Calculated properties

AuGeSb2 (I-42d)
functional: r²SCAN+rVV10
dNN(Au–Sb): 2.65 Å
dNN(Ge–Sb): 2.67 Å

orthorhombic Ba2Ga6O11 (Pnnm)
functional: r2SCAN meta-GGA
hole effective mass along the a axis: 5.2 m_0
c-axis hole effective mass: 21 m_0

CrGeVO6 (P42nm), at 300 K
functional: r²SCAN+U
κph: 10 W/m·K
lattice thermal conductivity κl in the absence of isotopic disorder: 10 W/m·K
phonon thermal conductivity for a grain size of 100 nm: 7.1 W/m·K
thermal diffusivity α (lattice only): 3.3 mm²/s
volumetric heat capacity at constant volume: 3.04 MJ/(m³ K)
anharmonic phonon linewidth as a percentage of phonon frequency (weighted by heat capacity): 2.0

cadmium telluride (CdTe), H interstitial migration, q = +1
functional: r2SCAN meta-GGA
3D migration barrier: 0.55 eV

CaB2O4 (Pbcn)
functional: r2SCAN meta-GGA
hole effective mass along b: 1.7 m_0
hole effective mass along the a axis: 3.4 m_0
c-axis hole effective mass: 7.4 m_0

cubic Hf2Pd (Fd-3m)
functional: r2SCAN meta-GGA
dNN(Hf–Pd): 2.75 Å

C7H10Al3FNO12P3 (P-1)
functional: r²SCAN+rVV10
stiffness matrix element C24: 14.3 GPa
stiffness matrix element C25: -1.7 GPa
stiffness matrix element C26: 1.9 GPa
stiffness matrix element C34: 6.6 GPa
stiffness matrix element C35: -3.8 GPa
stiffness matrix element C36: -0.9 GPa

CrNi2Ir (I-4m2), (112) surface, ending in CrNi2Ir over CrNi2Ir
functional: r2SCAN meta-GGA
vertical relaxation of surface chromium (negative towards the centre of the slab): 0.02 Å
vertical relaxation of surface nickel (negative towards the centre of the slab): -0.02 Å
vertical relaxation of surface iridium (negative towards the centre of the slab): -0.07 Å

monoclinic CuSe3O9 (Cc)
functional: r²SCAN+U
mean atoms-in-molecules (AIM) basin volume for Cu: 11.0 Å^3
mean atoms-in-molecules (AIM) basin volume for Se: 11.0 Å^3
mean atoms-in-molecules (AIM) basin volume for O: 16.6 Å^3

tetragonal Sr2GaNbO6 (I4/m)
functional: r²SCAN+U
V/N: 12.3 Å^3/atom

tetragonal cadmium telluromolybdate (CdMoTeO6) (P-421m), H in an interstitial position, under the most favorable growth conditions for the defect
functional: r²SCAN+rVV10 with HSE06 band edges
formation energy at the VBM for charge state +1: -2.06 eV
formation energy at the VBM for charge state 0: 1.00 eV
formation energy at the VBM for charge state -1: 5.32 eV

RbKO2 (C2/c)
functional: HSE06 hybrid DFT
frequency of the lowest Γ-point optical mode (negative values denote imaginary frequencies): 62.13 cm^-1

hexagonal IrZn (P-6m2)
functional: r2SCAN meta-GGA
mean atoms-in-molecules (AIM) basin volume for Ir: 17.0 Å^3
mean atoms-in-molecules (AIM) basin volume for Zn: 10.6 Å^3

P4/nmm BiOF(001)/Fm-3m NaI(110)
functional: r²SCAN+rVV10
work per unit area to separate the interface into two free surfaces: 0.40 J/m^2
minimum atom–atom distance between film and substrate: 2.23 Å
dipole-induced potential shift at the interface: -0.21 eV

cubic ScMoFe4 (F-43m)
functional: r2SCAN meta-GGA
mean atoms-in-molecules (AIM) charge on Sc: 1.53 e
mean atoms-in-molecules (AIM) charge on Mo: 0.01 e
mean atoms-in-molecules (AIM) charge on Fe: -0.38 e

I4/mcm Ta2Ni(101)/Pnma Co2Si(001)
functional: r²SCAN+rVV10
work per unit area to separate the interface into two free surfaces: 5.46 J/m^2
minimum atom–atom distance between film and substrate: 2.22 Å
work function of Ta2Ni minus that of Co2Si: -0.30 eV

cubic Rb2NaInCl6 (Fm-3m)
functional: r²SCAN+rVV10
electron DOS effective mass: 0.46 m_0
effective density of states in the conduction band at 300 K: 7.9e+18 per cm³
splitting between the lowest and second-lowest conduction bands: 2.32 eV
mh: 2.2 m_0
valence-band density-of-states effective mass: 8.3 m_0
300 K effective density of valence-band states NV: 6e+20 per cm³

orthorhombic W2Mo4RuAg (Pmmm)
functional: LAK
density of electronic states g(E) within roughly 0.2 eV on either side of the Fermi level: 0.994 states/eV per atom

orthorhombic YSn2Se4 (Cmcm)
functional: r²SCAN+rVV10
Vzz at the Y nucleus: 7.79 ×10²¹ V/m²
ηQ(Y): 0.70
Vzz at the Sn nucleus: -4.48 ×10²¹ V/m²
ηQ(Sn): 0.12

P-43m Cu3NbS4(100)/I-42m Cu2CdSnS4(001)
functional: r²SCAN+rVV10
minimum atom–atom distance between film and substrate: 2.26 Å

Ra2Cd(PO4)(P2O7) (Imm2)
functional: HSE06 hybrid DFT
calculated direct gap Eg^dir: 1.81 eV
calculated energy gap including spin-orbit interaction: 1.78 eV

orthorhombic ytterbium thioaluminate (YbAl2S4) (Cccm)
functional: r2SCAN meta-GGA
mean Yb on-site force constant: 52 N/m
mean Al on-site force constant: 210 N/m
mean S on-site force constant: 149 N/m

Pu4PCl5 (C2/m)
functional: r²SCAN+rVV10
formation energy relative to the convex hull: 40 meV/atom
E_coh: 4.52 eV/atom
ρ: 7.58 g cm⁻³
ΔHf (incl. SOC): -1.982 eV/atom

trigonal Ta3VCr8 (P3m1)
functional: r2SCAN meta-GGA
Vzz at the V nucleus: 0.17 ×10²¹ V/m²
ηQ(V): 0.00
size of the V NMR quadrupolar coupling CQ: 0.218 MHz
highest V NQR frequency: 0.047 MHz

orthorhombic Co2Ag3Ru3 (Amm2)
functional: HSE03
calculated E_gap: 0.00 eV

orthorhombic SnGe3Se3Te (Amm2), (100) biaxial strain, ε = -1%
functional: mBJ
calculated direct band gap: 0.449 eV

Y3IrSi3 (C2/m)
functional: r2SCAN meta-GGA
dNN(Ir–Si): 2.42 Å
Si–Si nearest-neighbor distance: 2.54 Å
dNN(Y–Si): 2.89 Å

monoclinic ScAu4 (P21/m), NM calculation
functional: r2SCAN meta-GGA
ρ: 15.50 g cm⁻³
E_coh: 4.08 eV/atom
density of states at the Fermi level: 0.319 per eV per atom

trigonal WMoSe2S2 (P3m1)
functional: r²SCAN+rVV10
formation energy relative to the convex hull: 29 meV/atom
E_coh: 5.13 eV/atom
ρ: 7.19 g cm⁻³
ΔHf (incl. SOC): -0.793 eV/atom

tetragonal Sr3TiFe2O9 (P4/mmm)
functional: WC
density of electronic states g(E) within roughly 0.4 eV on either side of the Fermi level: 0.207 states/eV per atom
spin polarization near the Fermi level: -27.15 %
maximum local spin moment: 2.756 Bohr magnetons

monoclinic Fe3O2F4 (C2)
functional: r²SCAN+U
stiffness matrix element C11: 233 GPa
stiffness matrix element C12: 68.6 GPa
stiffness matrix element C13: 110 GPa
stiffness matrix element C22: 323 GPa
stiffness matrix element C23: 74.5 GPa
stiffness matrix element C33: 232 GPa

Pb2MnF11 (Ibam)
functional: r2SCAN meta-GGA
ΘCW: -2.0 K